Simulation summary

Task: estimate the DFT-PBEsol result for UCd2O5 (space group C2/c) (+2% biaxial strain in the (001) plane).
Answer: total (electronic + ionic) dielectric constant 15

Task: estimate the r2SCAN+U and HSE06 result for CrLaSrO4 (space group No. 107).
Answer: total (electronic + ionic) dielectric constant 21

Task: estimate the r2SCAN and r2SCAN+rVV10 result for Ba6SeS5 (space group No. 12).
Answer: total (electronic + ionic) dielectric constant 13

Q: What does DFT-r2SCAN give for cesium tetrabromopalladate(II) (space group No. 139) (in the unit cell of Rb2PdBr4)?
A: The total (electronic + ionic) dielectric constant is 4.